Task: estimate the r2SCAN result for Y5AuAl4 [P4/mmm].
Answer: L* value 81, CIE 1976 a* coordinate 1, CIELAB b* (+ yellow, − blue) 2 and chroma (C*_ab) 2